First-principles data

Formula & Symmetry & Case & Functional & Remark & Result \\
\hline
rhombohedral BiO$_3$Sc & R3m, no. 160 & - & r2SCAN & has imaginary modes & most imaginary phonon frequency -97 cm-1; highest phonon frequency 716 cm-1; highest longitudinal phonon frequency at gamma 671 cm-1 \\
Heusler MnPd$_2$Sb & Fm$\bar{3}$m, no. 225 & - & r2SCAN & - & states at the Fermi level 0.32 per eV per atom \\
monoclinic C$_{17}$H$_{17}$ClIN$_3$O & Cc, no. 9 & - & r²SCAN+rVV10 shifted to the HSE06 gap & - & onset of direct absorption at 1 per μm 3.63 eV; computed onset above band gap 0.02 eV; onset of direct absorption at 10 per μm 4.61 eV; direct absorption at 589 nm 0.00 per μm; efficiency of an ideal solar cell 0.5 μm thick by direct absorption 0.6 % \\
triclinic Ag$_3$AlF$_8$ & P1, no. 1 & - & r2SCAN & - & density 4.41 g/cm³ \\
crystalline MoC/ZrO$_2$ & - & - & r²SCAN with HSE06 band edges & a learned potential made the glass; doubtful & hole barrier 4.00 eV \\
AgIn(SeO4)2 & R-3 & - & HSE06 & - & computed least direct gap 3.91 eV; computed band gap with spin-orbit coupling 3.63 eV \\
chalcopyrite AgInS2 & I-42d & In vacancy & r²SCAN with HSE06 band edges & further charges may be stable & transition level above valence band (+2/+1) 0.22 eV; transition level below conduction band (+2/+1) 1.25 eV; transition level above valence band (+1/0) 0.43 eV; transition level below conduction band (+1/0) 1.04 eV; transition level above valence band (0/-1) 0.75 eV; transition level below conduction band (0/-1) 0.72 eV \\
trigonal S$_7$Sn$_5$ & P$\bar{3}$m1, no. 164 & - & LDA & doubtful: it includes the strain energy of another functional's geometry & formation energy -0.62 eV/atom \\